When Rb$_{2}$Y$_{2}$SeS$_{3}$ [P3m1] is calculated with r²SCAN+rVV10, the volume is 27.7 Å³ per atom.